Computed values

Within r2SCAN, Cd2Sn2SiO8 [C2/m] (at 7.5 GPa) is found to have a longest distance from Sn to its first shell of neighbours of 2.259 Å and a change in volume of -6.677 %.